According to r²SCAN, tetragonal Cu2MgSnSe4 (space group P-42m) has a vibrational entropy S_vib at T = 50 K of 45.6 J/(mol K), a vibrational entropy S_vib at T = 100 K of 117.6 J/(mol K), a vibrational entropy S_vib at T = 200 K of 228.0 J/(mol K), a vibrational entropy S_vib at T = 298 K of 301.6 J/(mol K), a vibrational entropy S_vib at T = 600 K of 436.8 J/(mol K) and a vibrational entropy S_vib at T = 1000 K of 538.4 J/(mol K).
At the r2SCAN+rVV10 level, tetragonal Ga2SiTe (space group I-42d) shows a vibrational entropy S_vib at T = 50 K of 18.0 J/(mol K), a vibrational entropy S_vib at T = 100 K of 50.0 J/(mol K), a vibrational entropy S_vib at T = 200 K of 100.0 J/(mol K), a vibrational entropy S_vib at T = 298 K of 135.2 J/(mol K), a vibrational entropy S_vib at T = 600 K of 201.6 J/(mol K) and a vibrational entropy S_vib at T = 1000 K of 252.0 J/(mol K).
At the r2SCAN+rVV10 level, Ba2MgSnS5 (space group Cmc21) shows a vibrational entropy S_vib at T = 50 K of 40.5 J/(mol K), a vibrational entropy S_vib at T = 100 K of 111.6 J/(mol K), a vibrational entropy S_vib at T = 200 K of 226.8 J/(mol K), a vibrational entropy S_vib at T = 298 K of 306.9 J/(mol K), a vibrational entropy S_vib at T = 600 K of 457.2 J/(mol K) and a vibrational entropy S_vib at T = 1000 K of 570.6 J/(mol K).
According to r2SCAN+rVV10, monoclinic Sc2VTe4 (space group Cm) has a vibrational entropy S_vib at T = 50 K of 35.0 J/(mol K), a vibrational entropy S_vib at T = 100 K of 100.8 J/(mol K), a vibrational entropy S_vib at T = 200 K of 200.2 J/(mol K), a vibrational entropy S_vib at T = 298 K of 265.3 J/(mol K), a vibrational entropy S_vib at T = 600 K of 384.3 J/(mol K) and a vibrational entropy S_vib at T = 1000 K of 473.2 J/(mol K).